DFT results

holmium orthovanadate in I4₁/amd, no. 141, conduction electrons
functional: r2SCAN with spin–orbit coupling
highest power factor over relaxation time (300 K): 4.4 ×10¹⁰ W/(m K² s)
highest power factor over relaxation time (600 K): 12 ×10¹⁰ W/(m K² s)
highest power factor over relaxation time (900 K): 20 ×10¹⁰ W/(m K² s)

Ba₂Ag₂TeSF₂ in P4mm, no. 99, positive charge carriers (holes)
functional: r2SCAN with spin–orbit coupling
Seebeck coefficient at 300 K (doping 1e+18 per cm³): 510 μV/K
Seebeck coefficient at 300 K (doping 1e+19 per cm³): 313 μV/K
Seebeck coefficient at 300 K (doping 1e+20 per cm³): 126 μV/K
Seebeck coefficient at 300 K (doping 1e+21 per cm³): 47 μV/K

Ag₇Cu in R-3m, no. 166
functional: PET-OMat-S (machine-learned potential)
formation energy: 0.04 eV per atom

C5H10N2O6 in P21
functional: r2SCAN+rVV10
bulk modulus: 16 GPa

SrCa₆Zn₂ in C2/m, no. 12
functional: r2SCAN
nearest neighbours (Ca–Zn): 3.10 Å
nearest neighbours (Sr–Zn): 3.59 Å

Y₂Fe₂O₇ in Fd-3m, no. 227
functional: r2SCAN+U
bulk modulus: 187 GPa

rhombohedral silver bismuth selenide
functional: r2SCAN
electron density of states mass: 0.22 m_e
effective density of conduction states at 300 K: 2.6e+18 per cm³
distance to the next conduction band: 1.64 eV
hole mass: 0.28 m_e
hole density of states mass: 1.5 m_e
effective density of valence states at 300 K: 4.6e+19 per cm³

FrPbSn in P4/nmm, no. 129, 119Sn Mössbauer parameters
functional: r2SCAN
isomer shift against CaSnO3 or SnO2 (Sn): 2.38 mm/s
quadrupole splitting (Sn): 0.86 mm/s
field gradient Vzz (Sn): -10.4 ×10²¹ V/m²
field gradient's asymmetry (Sn): 0.00

La₂Al₃Ge in Pmm2, no. 25
functional: r2SCAN
shear modulus: 54.2 GPa
Young's modulus: 129 GPa
Poisson ratio: 0.19
density: 4.85 g/cm³
hydrostatic bulk modulus: 68.1 GPa
universal anisotropy index: 0.29

In₄Sb₂S₉ in P-3c1, no. 165, 300 K
functional: r2SCAN
lattice thermal conductivity within one 100 nm grain (a): 0.97 W/(m K)
lattice thermal conductivity within one 100 nm grain (b): 0.97 W/(m K)
lattice thermal conductivity within one 100 nm grain (c): 1.1 W/(m K)

Sc₁₂Pt₆Bi in Im-3, no. 204
functional: r2SCAN
reflectance (450 nm): 44 %
reflectance (550 nm): 49 %
reflectance (633 nm): 50 %
reflectance (650 nm): 52 %

Na4Ni5O10 in P-1
functional: r2SCAN+U shifted to the HSE06 gap
theoretical onset above band gap: 0.05 eV
onset of direct absorption at 10 per μm: 2.53 eV
direct absorption at 589 nm: 5.0 per μm
efficiency of an ideal solar cell 0.5 μm thick by direct absorption: 21.0 %

SrTcMnP₂ in I-4m2, no. 119
functional: r2SCAN
resistivity times mean free path along worst axis: 56.5 ×10⁻¹⁶ Ω m²
spin polarisation of current: -12 %

strontium gallate in Pnma, no. 62
functional: r2SCAN
magnetic moment: 0.00 μB per atom

InGaZnO4 in P2/m, Zn on Ga's site next to a vacancy of Ga, an ordered alloy
functional: HSE06
remark: the host may rearrange around Zn_Ga–v_Ga(+2); Zn_Ga–v_Ga(+2) has rearranged away from the named sites; the host may rearrange around v_Ga(0); v_Ga can rearrange into a lower defect
binding energy (positive if they attract) (Zn_Ga(+1) + v_Ga(0) + h⁺ → Zn_Ga–v_Ga(+2)): 1.82 eV

Mn₂Co₅Ir₁₃ in P3m1, no. 156
functional: r2SCAN
formation energy: -0.03 eV per atom

VIrGe in F-43m, no. 216
functional: r2SCAN
energy above hull: 0.0 meV/atom
cohesive energy: 5.79 eV/atom
density: 10.77 g/cm³
formation energy with spin-orbit coupling: -0.556 eV/atom

Cu(001)/ZrO₂(110) (polar orthorhombic hafnia structure)
functional: r2SCAN+rVV10
remark: this method failed a lab check: a work of adhesion's change between two substrates
work of separation: 1.51 J/m²
work of adhesion (at most twice the metal's surface energy): 1.51 J/m²
contact angle: 105 degrees
measured: Cu on ZrO2: work of adhesion 0.65 J/m² (liquid metal)

SrAl₂GeO₆ in C2/c, no. 15, Sb-for-Ge substitution
functional: r2SCAN with HSE06 band edges
zero phonon line (hole capture at charge 0): 2.82 eV
relaxation energy (hole capture at charge 0): 1.64 eV
mean phonon energy (hole capture at charge 0): 53 meV
classical barrier to nonradiative capture (hole capture at charge 0): 0.21 eV
emission peak if radiative (hole capture at charge 0): 1.18 eV
emission width at 300 K (hole capture at charge 0): 0.79 eV

heazlewoodite-type trinickel diselenide
functional: HSE06
theoretical band gap: 0.00 eV

Ti2Pd2GaBi in I-42d
functional: r2SCAN
energy above hull: 36 meV/atom
cohesive energy: 4.29 eV/atom
density: 8.46 g/cm³
formation energy with spin-orbit coupling: -0.482 eV/atom

AgBiOS in P4/nmm, no. 129
functional: r2SCAN with spin–orbit coupling
remark: The undoped crystal's own electrons and holes change the coefficient by 10 μV/K or more up to 10¹⁸ per cm³ at 600 K and up to 10¹⁹ at 900 K, and the second set's often at heavier doping and lower temperature too. Those values, of which some even have their sign reversed, hang on the gap, and on giving electrons and holes the same relaxation time. r2SCAN usually makes a gap too narrow. HSE06 gives these bands a gap of 1.12 eV
undoped conductivity over relaxation time (a, 600 K): 0.011 ×10¹⁸ per Ω m s
undoped conductivity over relaxation time (a, 900 K): 0.19 ×10¹⁸ per Ω m s
undoped conductivity over relaxation time (c, 600 K): 0.0050 ×10¹⁸ per Ω m s
undoped conductivity over relaxation time (c, 900 K): 0.070 ×10¹⁸ per Ω m s

Ti₂Cu₂Zn in Cmmm, no. 65
functional: r2SCAN
field gradient Vzz (Ti): 1.87 ×10²¹ V/m²
field gradient's asymmetry (Ti): 0.08
quadrupole coupling size (Ti): 11.1 MHz
highest NQR line (Ti): 2.39 MHz
field gradient Vzz (Cu): 2.78 ×10²¹ V/m²
field gradient's asymmetry (Cu): 0.88

PdAu2Te4 in Imma
functional: r2SCAN+rVV10
absorption of a small sphere in water (400 to 700 nm): 23 μm²/μm³
absorption of a small sphere in water (700 to 1350 nm): 5.2 μm²/μm³

FeSn(10-10)/SrCN₂(11-20) interface
functional: r2SCAN+rVV10
shortest distance across: 2.00 Å
interface dipole: 2.01 eV

Hf₂TiRh in P4/mmm, no. 123
functional: r2SCAN
absorption of a small sphere in water (400 to 700 nm): 16 μm²/μm³
absorption of a small sphere in water (700 to 1350 nm): 4.0 μm²/μm³

HfTiO4 in P21/m, on the lattice of HfSnO4
functional: HSE06+BSE
binding energy of the lowest direct exciton: 0.655 eV
energy of the lowest bright exciton: 3.919 eV
refractive index at 589 nm with excitons: 2.446
measured: HfTiO4 (orthorhombic, Pbcn): refractive index 2.08 (film, at 550 nm, as deposited, XPS Hf:Ti 0.48:0.52)

Sc₆PtAl₅ in Cmmm, no. 65
functional: r2SCAN
nearest neighbours (Sc–Pt): 2.86 Å
nearest neighbours (Sc–Al): 2.88 Å

RbCuZrTe₃ in P2₁/m, no. 11
functional: r2SCAN+rVV10
energy above hull: 0.0 meV/atom
cohesive energy: 4.02 eV/atom
density: 5.53 g/cm³
formation energy with spin-orbit coupling: -0.940 eV/atom

Y₂ZrIn₃ in P4/mmm, no. 123
functional: r2SCAN
Neel temperature: 158 K
mean field temperature: 297 K
Curie Weiss temperature: 283 K
magnon bandwidth: 767 meV
fastest magnon speed: 20 km/s

HfZr₂Pd₄As₄ in Pm, no. 6
functional: r2SCAN
formation energy: -0.91 eV per atom

Ag₂InGaS₄ in I-4, no. 82
functional: HSE06+D3
theoretical band gap: 1.93 eV